According to r2SCAN+U+rVV10, Rb3CoO3I in P63/m has a density of 4.06 g/cm³ and an energy above competing phases of 20 meV/atom.